We ran PET-OMat-S (machine-learned potential) on tetragonal TiNi4Al5 (P4/mmm, tetragonal) and found that its unit cell volume (Z = 1) is 128.3 Å³.
We ran r2SCAN on tetragonal Ir2RhCo4Ni (P4/mmm, tetragonal) (remark: doubtful) and found that its cell volume V is 99.07 Å³ and its number of formula units Z is 1.
When Ni2In-type MnPtGa is calculated with PET-OMat-S (machine-learned potential), the volume of the unit cell (Z = 2) is 90.50 Å³.
We ran r2SCAN+rVV10 on Ra2SrI6 (P-62m) and found that its cell volume V is 372.7 Å³, its number of atoms in the cell is 9 and its volume per atom is 41.41 Å³.
We ran r2SCAN on MgScNH2 (P3m1) and found that its unit cell volume (Z = 1) is 48.60 Å³.
When monoclinic La4PI5 (C2/c, monoclinic) is calculated with r2SCAN+rVV10, the unit cell volume (40 atoms) is 1497 Å³ and the volume per atom is 37.43 Å³.
We ran mBEEF on orthorhombic Ca2TeF2 (Fmmm, orthorhombic) and found that its unit-cell volume (Z = 4) is 403.3 Å³ and its volume per atom is 20.17 Å³.
We ran MACE-MPA-0 (machine-learned potential) on orthorhombic magnesium metastannate (Pca2_1, orthorhombic) and found that its conventional cell volume (Z = 4) is 226.1 Å³.